Computed values

GGA-PBE predicts that In2GaNAs2 in Imm2 has a unit-cell volume (Z = 2) of 268.4 Å³.

MACE-MPA-0 (machine-learned potential) gives Al5BN3P3 in Cm a unit-cell volume of 333.3 Å³, a number of atoms in the cell of 24 and a volume per atom of 13.89 Å³.

r²SCAN gives Mn2CrI4Br2 in C2/m a unit-cell volume of 604.1 Å³ and a number of formula units Z of 2.

MACE-MPA-0 (machine-learned potential) gives CaHgZn2S4 in P3m1 a unit-cell volume (8 atoms) of 195.9 Å³.

r²SCAN gives BaIrF6 in R-3m a unit-cell volume (hexagonal axes) of 352.7 Å³ and a number of formula units Z of 3.

HSE predicts that Rb3NbO4 in P213 has a unit-cell volume (Z = 4) of 719.7 Å³.

r2SCANh gives Sr16Ti6IrNbO32 in P-1 a unit-cell volume (Z = 1) of 763.8 Å³.

r2SCAN+U gives FeIn3O6 in Ia-3 a unit-cell volume of 996.0 Å³, a number of formula units Z of 8 and a volume per atom of 12.45 Å³.